Task: estimate the DFT (r2SCAN) result for Ca4SnS5 (space group I4/mmm).
Answer: mean electron effective mass 0.16 electron masses

Task: estimate the vdW-DF result for N1 Ta1 (space group P6<sub>3</sub>/mmc).
Answer: density of states within about 0.2 eV of the Fermi level 0.167 states/eV per atom and mean Fermi velocity 3.657 10⁵ m/s